Simulation summary

* ordered AuBr1.5Cl0.5 [Pm, no. 6], under an applied pressure of 4 GPa: rVV10 (remark: doubtful) average DOS within approximately ±0.2 eV of the Fermi level 0.547 states/eV per atom